Computed values

Within PET-OMat-S (machine-learned potential), Mg3Cu4Al (space group I4/mmm) is found to have a unit cell volume of 236.9 Å³, a number of formula units Z of 2 and a volume per atom of 14.81 Å³.